Task: estimate the r2SCAN+rVV10 result for Rb5NbS4Cl2 (space group Amm2).
Answer: heat of formation -1.7 eV per atom

Q: What does DFT (PBEsol) give for TaPdNi2Ge2 (space group P4mm)?
A: The heat of formation is -0.4 eV per atom.

Q: What does r2SCAN+D4 give for AgCuSb2S4 (space group P21/m)?
A: The heat of formation is -0.3 eV per atom.

Q: What does DFT (PBEsol) give for In2Al4PSb5 (space group Cm)?
A: The heat of formation is -0.1 eV per atom.

Q: What does DFT (r2SCAN) give for La3Cu2Si4 (space group C2/m)?
A: The heat of formation is -0.8 eV per atom.

Q: What does DFT (r2SCAN) give for CaAg2TiF8 (space group P2/m)?
A: The heat of formation is -2.9 eV per atom.

Task: estimate the RPA result for cubic Na2S (based on the r2SCAN crystal structure).
Answer: heat of formation -1.3 eV per atom
In experiments on Na2S (Fm-3m), the formation enthalpy is -364.8 kJ/mol (298 K).

Task: estimate the RPA@PBEsol result for Mo2CoNi (space group I4/mmm) (remark: doubtful: it includes the strain energy of another functional's geometry).
Answer: heat of formation 0.1 eV per atom

Task: estimate the r2SCAN+D3(BJ) result for CsKRb2Mg4Sb4 (space group I4mm).
Answer: heat of formation -0.7 eV per atom

Task: estimate the DFT (r2SCAN) result for HgTiTeO6 (space group P-31c).
Answer: heat of formation -1.7 eV per atom

Q: What does DFT (r2SCAN) give for a random alloy of Ta0.5W0.5B (space group Cmcm)?
A: The heat of formation is -0.6 eV per atom.

Q: What does DFT (r2SCAN) give for Rh4Pt6NiRu (space group P-1) (remark: doubtful)?
A: The heat of formation is 0.0 eV per atom.

Q: What does PET-MAD-S 1.6 (machine-learned potential) give for Zr6PdIn (space group Pm-3)?
A: The heat of formation is -0.3 eV per atom.

Q: What does DFT (r2SCAN) give for Cu2TiS3 (space group Cmc21)?
A: The heat of formation is -0.9 eV per atom.

Task: estimate the DFT (r2SCAN) result for HfSe2 (space group Fddd).
Answer: heat of formation -1.5 eV per atom

Q: What does r2SCAN+rVV10 give for Y6Se2S3 (space group R-3m)?
A: The heat of formation is -2.0 eV per atom.

Q: What does DFT (r2SCAN) give for Th2Au (space group I4/mcm)?
A: The heat of formation is -0.5 eV per atom.

Task: estimate the DFT (PBEsol) result for La2CuGaSb (space group P4/mmm).
Answer: heat of formation -0.4 eV per atom

Q: What does LDA+SOC give for Al2Tl2TeSe3 (space group P3m1) (remark: doubtful: it includes the strain energy of another functional's geometry)?
A: The heat of formation is -0.5 eV per atom.

Task: estimate the r2SCAN+D3(BJ)+SOC result for Hf3Sn (space group Pm-3n).
Answer: heat of formation -0.3 eV per atom

Q: What does DFT (PBEsol) give for SiPtO4 (space group P2/m)?
A: The heat of formation is -1.6 eV per atom.

Task: estimate the r2SCAN+rVV10 result for Sn2BiNbO6 (space group R3).
Answer: heat of formation -1.9 eV per atom

Q: What does DFT (r2SCAN) give for YF3 (space group Pm-3m)?
A: The heat of formation is -4.4 eV per atom.
In experiments on YF3 (Pnma), the formation enthalpy is -1718.8 kJ/mol (298 K).

Task: estimate the DFT (r2SCAN) result for LaSiAs3 (space group Pbca).
Answer: heat of formation -0.8 eV per atom

Task: estimate the DFT (r2SCAN) result for GdTbAg2S4 (space group Cmm2).
Answer: heat of formation -1.6 eV per atom

Task: estimate the RPBE result for Gd2CuO4 (space group I4/mmm).
Answer: heat of formation -2.4 eV per atom

Task: estimate the DFT (r2SCAN) result for Rb2LiNbO4 (space group Cmc21).
Answer: heat of formation -2.4 eV per atom

Q: What does DFT (r2SCAN) give for BiInP2S6 (space group R3)?
A: The heat of formation is -0.4 eV per atom.

Task: estimate the DFT (r2SCAN) result for Ga6S2OSe6 (space group Imm2).
Answer: heat of formation -0.8 eV per atom

Task: estimate the DFT (PBEsol) result for Ga4Al3PAs6 (space group R3m).
Answer: heat of formation -0.4 eV per atom

Task: estimate the DFT (r2SCAN) result for Ti5Zn2Ga5 (space group C2/m).
Answer: heat of formation -0.4 eV per atom

Task: estimate the DFT (PBEsol) result for Mg2Zn2S2SeTe (space group Pmm2) (1 + 1 superlattice).
Answer: heat of formation -0.9 eV per atom